Computed values

Formula & Symmetry & System & Functional & Result \\
\hline
SrScInCl6 & P-31c & - & r2SCAN+rVV10 & E(VB) − E(VB−1) 0.36 eV \\
orthorhombic Ni$_{2}$RhIn$_{3}$ & Cmmm, #65 & - & r2SCAN & shear modulus 55 GPa; Young's modulus (Y) 143 GPa \\
orthorhombic GeSi$_{3}$C$_{4}$ (0 1 0) surface & Pmn2$_{1}$, #31 & against: water & HSE06, as a correction to r2SCAN+rVV10 & E$_{vac}$ − E$_{VBM}$ (HSE06) 5.95 eV; surface EA (HSE06) 2.75 eV \\
Sr3YMn2O8 & Amm2 & - & r2SCAN+U & mean Bader charge on strontium atoms 1.59 e; mean Bader charge on yttrium atoms 2.22 e; mean Bader charge on manganese atoms 1.88 e; mean Bader charge on oxygen atoms -1.34 e \\